First-principles data

Formula & Symmetry & Method & Result \\
\hline
CdZnSe2 & P3m1 & GGA-PBE & unit cell volume 105.9 Å³; number of atoms in the cell 4; volume per atom 26.48 Å³ \\
TbGeBi & Cmcm & HSEsol & unit cell volume 297.0 Å³; number of formula units Z 4 \\